huntite-type YFe3(BO3)4 in R32; r²SCAN+U shifted to the HSE06 gap; refractive index at 589 nm (E ⊥ c): 2.00; refractive index at 589 nm for light polarized along c: 1.91
VWCN in P3m1, +0.8% uniaxial strain along [11-20]; DFT-PBEsol (remark: doubtful); bulk resistivity at room temperature: 22.5 μΩ-cm
orthorhombic barium disilicide; HSEsol; computed widest gap in the density of states around EF: 1.143 eV; computed E_LUMO − E_HOMO: 1.143 eV [measured: band gap 1.3 eV (orthorhombic BaSi2 type, 300 K, indirect)]
Y8PdTe4Se3 in R-3m; r²SCAN+rVV10; spectral reflectance R(λ) at 450 nm: 25 %; spectral reflectance R(λ) at 550 nm: 26 %; spectral reflectance R(λ) at 633 nm: 34 %; spectral reflectance R(λ) at 650 nm: 36 %